Calculated properties

Crystal	Symmetry	Theory	Remark	Result
Co$_7$Ir$_5$	#156	LDA	not the ground state	magnetic moment per formula unit 11.69 μB
cubic lanthanum cobalt oxide	#221	LDA	doubtful: the result may owe much to the strain of another method's geometry; other calculations of this phase find no net moment	net moment 1.56 μB/formula unit
Cr$_2$InO$_6$Ta	#146	PBEsol+SOC	another spin order may be lower	magnetic moment 1.96 μB per formula unit
CaNaSb	#62	r²SCAN+rVV10	-	magnetic moment 0.00 μB per formula unit
Hf2VS5Te	P3m1	PBEsol+SOC	another spin order may be lower	total spin moment 1.13 μB/formula unit
CoFe$_6$Si	#123	revTPSS	-	total magnetic moment per formula unit 14.61 μB
F$_3$H$_2$K	#71	r²SCAN	-	magnetic moment per formula unit 0.00 μB
Cs$_5$CuN$_2$	#63	r²SCAN+rVV10	-	net magnetic moment 0.00 μB per formula unit
L10 platinum manganese	-	HSE	in its own antiferromagnetic order	magnetic moment per formula unit 0.00 μB
RbZr4N5	P63mc	r²SCAN+rVV10	-	net moment per formula unit 0.00 μB
La4Te2Br3	P-3m1	optB86b-vdW	-	magnetic moment 0.00 μB per formula unit
Se$_7$TeVW$_3$	#156	TASK	another spin order may be lower	magnetic moment 1.00 μB per formula unit
ReSiTa	#46	GGA-PBE	-	total spin moment per formula unit 0.00 μB
CaCu$_2$O$_6$Sc$_2$	#12	r²SCAN+U	-	net moment 0.00 μB/formula unit
CaLa$_9$Y$_2$	#123	r²SCAN	-	magnetic moment per formula unit 0.00 μB
Cs2KMnO4	Pmn21	r²SCAN+U	the magnetic order is undecided	net moment 0.00 μB/formula unit
GdMgPd	#189	r²SCAN	the magnetic order is undecided	magnetic moment per formula unit 7.6 μB
Co$_2$Mn$_3$Ni	#164	r²SCAN	-	total magnetic moment per formula unit 13.17 μB
B$_2$NbSiZr$_4$	#140	r²SCAN	-	total magnetic moment 0.93 μB/formula unit
Ca7CoNb8F48	P-1	r²SCAN	the magnetic order is undecided	total spin moment 5.00 μB per formula unit
N$_6$NbSi$_2$Ta	#8	r²SCAN	-	magnetic moment per formula unit 0.00 μB
Cs$_3$F$_9$Fe$_2$Mn	#194	r²SCAN	-	total spin moment 0.00 μB/formula unit
Li3Pt2Bi2	R3m	r²SCAN+rVV10	-	magnetic moment 0.00 μB/formula unit
C$_5$Re$_4$Ta	#38	r²SCAN	-	magnetic moment per formula unit 0.00 μB
Cu$_3$Na$_3$P$_2$	#166	r²SCAN	-	total magnetic moment per formula unit 0.00 μ_B
AsNiTi	#216	r²SCAN+rVV10	-	total magnetic moment per formula unit 0.00 μB
InSe$_2$V	#8	r²SCAN+rVV10	-	total spin moment 2.0 μB per formula unit
BaBiK	#189	r²SCAN+rVV10	-	net magnetic moment 0.00 μB/formula unit
Sr7Mg16MnP16	Cm	r²SCANh	the magnetic order is undecided	total moment μ$_{tot}$ 0.00 μB per formula unit
Ba$_3$Ir$_2$O$_9$	#194	r²SCAN	the magnetic order is undecided	total magnetic moment 0.00 μB per formula unit
B2 nickel monosilicide	#221	r²SCAN	-	total spin moment per formula unit 0.00 μB
Ga32As7P24N	P-43m	r²SCANh	-	total magnetic moment per formula unit 0.00 μB